Calculated properties

Compound & Space group & Theory & abs(d33) [pC/N] \\
\hline
Al2Ti2SnGeSiO13 & P3 & r2SCAN, for one domain at 0 K & 0.8 \\
Ca2FeAlO5 & Ima2 & r2SCAN+U, for one domain at 0 K & 3.9 \\